First-principles data

Within HSE06, rock-salt niobium carbide (space group Fm$\bar{3}$m, cubic) (+2.25% uniaxial strain along [111]) is found to have a lowest optical phonon at the zone centre (negative if imaginary) of 530.3 cm⁻¹.
Within r2SCAN+rVV10, GeSc$_2$S$_4$ (space group R3m, rhombohedral) is found to have a lowest optical phonon at the zone centre (negative if imaginary) of 34.53 cm⁻¹.
Within r2SCAN+rVV10, Mn$_2$HfSe$_6$ (space group C2/m, monoclinic) (at 600 K) is found to have a lattice thermal conductivity (a) of 1.2 W/(m K), a lattice thermal conductivity (b) of 5.8 W/(m K) and a lattice thermal conductivity (c) of 2.0 W/(m K).
Within r2SCAN, SrGa$_2$H$_2$ (space group P$\bar{3}$m1, trigonal) is found to have an interband ε2 (3 eV) of 16 and an interband ε2 (5 eV) of 6.8.
Within PET-OMat-S (machine-learned potential), ordered Sn$_{0.5}$Si$_{2.5}$N$_4$ (space group Pm, monoclinic) (remark: without LO-TO splitting) is found to have a highest zone-center phonon frequency of 1065 cm⁻¹.
BaAgNpSe3 (space group Cmcm) was studied in r2SCAN+rVV10, where its energy above hull equals 0.0 meV/atom, its cohesive energy equals 4.74 eV/atom, its density equals 7.19 g/cm³ and its formation energy with spin-orbit coupling equals -1.637 eV/atom.
Within r2SCAN, Ca$_2$PN$_3$ (space group Cmce, orthorhombic) is found to have a rms displacement along one axis at 298 K (Ca) of 0.076 Å, a rms displacement along one axis at 298 K (P) of 0.055 Å and a rms displacement along one axis at 298 K (N) of 0.075 Å.
Within HSE06 + spin-orbit coupling, conduction electrons in rhombohedral tricalcium silicate (space group R3m, rhombohedral) is found to have a Seebeck coefficient at 300 K (doping 1e+18 per cm³) of -404 μV/K, a Seebeck coefficient at 300 K (doping 1e+19 per cm³) of -213 μV/K and a Seebeck coefficient at 300 K (doping 1e+20 per cm³) of -70 μV/K.
Within r2SCAN with hybrid band edges, 4H-SiC with an a-Ho$_{0.6}$Sc$_{0.4}$O$_{1.5}$ overlayer (remark: a learned potential made the glass; this method failed a lab check: barrier for electrons; 4f levels left out) is found to have an electron barrier of 0.206 eV.
ordered Pt$_3$Ge$_{1.5}$Si$_{0.5}$ (space group C2/m, monoclinic) was studied in LDA (VWN), where its density of states within about 0.4 eV of the Fermi level equals 0.365 states/eV per atom.
Hg2Zn2S3Se (space group Cm) was studied in TPSSh, where its volume equals 23.8 Å³ per atom.
Within HISS+SOC, ordered In$_{0.25}$Ga$_{0.75}$As$_{0.5}$Sb$_{0.5}$ (space group R3m, rhombohedral) is found to have a volume of 26.8 Å³ per atom.